{"compound": "OsBr5", "space_group": "#2", "method": "r2SCAN+rVV10", "Weiss temperature [K]": -399}
{"compound": "CoC4O4·4H2O", "space_group": "C2/c", "method": "r2SCAN+U+rVV10", "Weiss temperature [K]": -1.1}
{"compound": "V3OF11", "space_group": "#4", "method": "r2SCAN+U+rVV10", "Weiss temperature [K]": -16}
{"compound": "Sr2Mn(OH)6", "space_group": "P21/c", "method": "r2SCAN+U", "Weiss temperature [K]": -5.8}
{"compound": "V5O12", "space_group": "#5", "method": "r2SCAN+U", "Weiss temperature [K]": -13}
{"compound": "V6InSb", "space_group": "#200", "method": "r2SCAN", "remark": "The state that began with all its spins parallel has moments of quite other sizes, and lies 49 meV per spin above this order in r2SCAN, which is far less than in the model. So its spins don't follow the model, and none of these values can be relied on", "Weiss temperature [K]": -2560}